With DFT-r2SCAN, we obtain for Mg8InGa2 [P-1] an unscreened plasma frequency of 6.24 eV, an rms band velocity at the Fermi level of 9.43 ×10⁵ m/s, a product of resistivity and mean free path of 12.7 ×10⁻¹⁶ Ω m², a smallest principal plasma frequency of 5.86 eV, an ω_p,max of 6.73 eV and a best-axis ρλ of 11.4 ×10⁻¹⁶ Ω m².

Calculations on Cu2Ag5Au5 [C2/m] with DFT-r2SCAN yield an average Bader volume per Cu atom of 12.4 Å^3, an average Bader volume per Ag atom of 15.8 Å^3 and an average Bader volume per Au atom of 18.8 Å^3.